Calculated properties

* Sc2Te3 (P-3m1): r2SCAN+D3(BJ) unit cell volume 152.3 Å³, number of formula units Z 1
* VAg$_{2}$ (Cmcm): r²SCAN (remark: not the ground state; doubtful) unit-cell volume 201.3 Å³, number of atoms in the cell 12